Computed values

DFT-r2SCAN gives Ho3Pd4Ge4 in Immm a superconducting temperature at other mu star without 4f moments (0.10) of 3.2 K and a superconducting temperature at other mu star without 4f moments (0.16) of 1.4 K.